First-principles data

Compound; Space group; Theory; Total magnetic moment per formula unit [μB]
KBa2Bi5O12; P1; r²SCAN; 0.00
Nb₃Co₃C (niobium cobalt carbide); Fd-3m; r²SCAN; 4.38